At the r²SCAN level, monoclinic Sc5AsSe5 in C2/m shows a K_0 of 75 GPa.

According to BLYP, trigonal YBiO3 in P3m1 (1 + 1 superlattice) has a K_0 of 119 GPa.

At the r2SCAN+rVV10 level, tetragonal Cu3AlTe4 in I-42m shows a K_0 of 62 GPa.

At the r²SCAN level, Sc2MnAl3 in R-3m shows a K_0 of 90 GPa.

At the r2SCAN+rVV10 level, rhombohedral BaLaTe2 in R-3m shows a K_0 of 45 GPa.

At the r²SCAN level, TaNbW2 in P4/mmm shows a K_0 of 250 GPa.

At the Stillinger-Weber (force field) level, Hg2Zn3SSe4 in R3m shows a K_0 of 64 GPa.

At the r²SCAN level, ScNi4Si in Cmmm shows a K_0 of 184 GPa.

According to PBEsol, cubic ordered Mg0.25Zn0.75Se in P-43m has a K_0 of 60 GPa.

At the r²SCAN level, Sr2MgSnO6 in Fm-3m shows a K_0 of 122 GPa.

At the r²SCAN level, tetragonal Co4Ni5In in P4/mmm shows a K_0 of 185 GPa.

At the r²SCAN level, orthorhombic Zr5In in Cmmm shows a K_0 of 96 GPa.

At the r2SCAN+rVV10 level, tetragonal BiIn2Se4 in P4/nnc shows a K_0 of 22 GPa.

According to r2SCAN+rVV10, orthorhombic MgHg2S3 in Imm2 has a K_0 of 61 GPa.

At the r²SCAN level, Sr2Zn3In in Cm shows a K_0 of 38 GPa.

According to PET-OMat-S (machine-learned potential), Fe2CoGe in F-43m has a K_0 of 199 GPa.